Computed values

* triclinic FeMgO$_6$Sn$_2$ (P1): r²SCAN+U nearest neighbours (Fe–O) 2.03 Å, nearest neighbours (Sn–O) 2.03 Å, nearest neighbours (Mg–O) 2.05 Å